Computed values

crystal & symmetry & system & method & remark & result \\
\hline
LiTaO2 & P63/mmc & - & hybrid DFT (HSE06) & - & calculated smallest direct band-gap energy E$_g$,dir 2.72 eV; calculated band gap with SOC 2.48 eV \\
NaCdAsO$_4$ & No. 62 & - & DFT (r2SCAN) & - & elastic constant C$_{11}$ 112 GPa; elastic constant C$_{12}$ 63.2 GPa; elastic constant C$_{13}$ 59.3 GPa; elastic constant C$_{22}$ 125 GPa; elastic constant C$_{23}$ 52.9 GPa; elastic constant C$_{33}$ 136 GPa \\
ZnW$_2$O$_6$ & No. 9 & - & r2SCAN+U & - & net magnetization 0.11 μ_B/atom \\
Ag$_3$(PF$_6$)F$_2$ & No. 21 & - & r2SCAN+rVV10 & - & phosphorus electric field gradient (V$_{zz}$) -1.70 ×10²¹ V/m²; asymmetry parameter of the electric field gradient at P 0.11 \\
C54 TiGe$_2$ & - & ε$_{biax}$ = -2% in the (100) plane & hybrid DFT (HSE06) & - & average DOS within approximately ±0.2 eV of the Fermi level 0.253 states/eV per atom; ΔE vs. the undeformed cell 13.30 meV/atom; average in-plane stress (tensile positive) -7.258 GPa \\
ordered Cd$_{0.8}$Hg$_{0.2}$Se & No. 160 & at p = 2 GPa & DFT (r2SCAN) & without LO-TO splitting & highest optical phonon frequency at Γ 205 1/cm \\
geikielite (MgTiO3) & R-3 & Ni on Mg's site & hybrid DFT (HSE06) & further charges may be stable & acceptor ionization energy (0/-) 4.99 eV; (0/-) CTL below the CBM 0.32 eV \\
In$_4$Ga$_3$BP$_8$ & No. 3 & neutral interstitial oxygen atom (O$_{i}$), 32-site supercell, all Δμ = 0 relative to the elemental phases & r2SCAN+D3(BJ)-ATM & - & formation enthalpy -2.20 eV \\